| compound | symmetry | system | theory | remark | result | experiment |
|---|---|---|---|---|---|---|
| AcGdNa2Te4 | Cccm, no. 66 | - | r2SCAN+rVV10 | - | magnetic moment 0.00 μB/atom | - |
| GaAs | R-3m | (0001) surface, 20.0 Å film | DFT (r2SCAN) | - | work function 4.40 eV | GaAs (F-43m): work function = 4.8 eV |
| ilmenite-type NiMnO3 | R-3 | - | r2SCAN+U+rVV10 | - | density 5.72 g/cm³; energy above competing phases -50 meV/atom | - |
| Al3Hf2Sc2 | P6/mmm, no. 191 | - | PET-MAD-S 1.6 (machine-learned potential) | - | lowest optical phonon at the zone centre (negative if imaginary) 89.16 cm⁻¹ | - |
| Ti3La4O9S3 | P4/nmm, no. 129 | - | r2SCANh | - | magnetic moment 0.00 μB/atom | - |
| antifluorite Li2Se | Fm-3m | - | PET-OMAD-S (machine-learned potential) | - | shear modulus (Hill average) 23.86 GPa; Young's modulus (Hill average) 57.94 GPa; elastic constant C11 63.38 GPa; elastic constant C12 18.98 GPa; elastic constant C44 25.04 GPa; Poisson's ratio (Hill average) 0.214 | - |
| inverse perovskite InLa3O | - | - | DFT (r2SCAN) | - | density 6.91 g/cm³; energy above competing phases -67 meV/atom; cohesive energy 5.00 eV/atom; states at Fermi level 0.53 per eV per atom | - |
| ZnGeTe2 | P3m1 | - | r2SCAN with spin-orbit coupling | - | share of the conduction edge's spins on one axis in r2SCAN 50 %; spin splitting at the conduction edge in r2SCAN 5 meV; spin splitting at the valence edge in r2SCAN 254 meV; linear coefficient of the conduction edge's spin splitting in r2SCAN 0.36 eV Å; valley splitting of the valence edge in r2SCAN 0.000 meV | - |
| Si, doped with 10^17.5 cm⁻³ In and 10^20 cm⁻³ As, grown at 1200 °C with 10^−3 bar of hydrogen | - | - | VASP (PBEsol with hybrid band edges) | - | log10 of the holes per cm³ 0.8068; acceptor level 0.0977 eV; log10 of the solubility per cm³ 18.58; supersaturation -0.163 eV | - |
| CuCaP | P63/mmc, no. 194 | - | r2SCAN+rVV10 | - | magnetic moment 0.00 μB/atom | - |
| Mo3MgS4 | P1, no. 1 | - | DFT (r2SCAN) | - | volume 18.1 Å³/atom | - |
| WLi4O5 | I4, no. 79 | - | DFT (r2SCAN) | - | electronic permittivity by r2SCAN 3.83 | - |
| Sb2Te | C2/c, no. 15 | - | r2SCAN with spin-orbit coupling | - | inversion energy by r2SCAN (negative if inverted) -0.74 eV | - |
| ScAu2Al | Fm-3m | - | DFT-LDA | - | volume 16.8 Å³/atom | - |
| AuLu2RbO4 | P-3m1, no. 164 | - | hybrid DFT (HSE06) | - | volume 16.1 Å³/atom | - |
| Be2Pt2Ir3Ni2 | I4/mmm, no. 139 | - | DFT (PBE) | - | density 16.36 g/cm³; energy above competing phases 91 meV/atom; cohesive energy 5.81 eV/atom; states at Fermi level 0.84 per eV per atom | - |
| BaSn2O4H2 | P21/m, no. 11 | element: Sn | r2SCAN+rVV10, calibrated | - | isomer shift of ¹¹⁹Sn 2.26 mm/s | - |
| Cd2SeTe | P3m1, no. 156 | - | HSE06@PBE | - | calculated smallest direct gap 0.825 eV | - |
| Ga2SbP3 | I-4m2, no. 119 | fixed Ga2AlP3 cell | RPBE | - | density of states within about 0.2 eV of the Fermi level 0.455 states/eV per atom | - |
| Cu3LiS2 | R3m, no. 160 | - | hybrid DFT (HSE06) | - | formation energy -0.56 eV/atom | - |
| cesium copper tribromide (CsCuBr3) | C2221, no. 20 | - | r2SCAN+rVV10 | - | formation energy -1.11 eV/atom | - |
| U2TlO6 | Fm-3m, no. 225 | - | DFT (r2SCAN) | the magnetic order is undecided | largest atomic moment 0.90 μB; magnetisation 0.08 T; lead of parallel spins over the best other order 0.0 meV per magnetic atom | - |
| Al2NP | P3m1, no. 156 | - | DFT (PBEsol) | without LO-TO splitting | highest zone-center phonon 636 cm-1 | - |
| ScCuSrS3 | Cmcm, no. 63 | - | vdW-DF3-opt2 | - | density 4.13 g/cm³; energy above competing phases -51 meV/atom | - |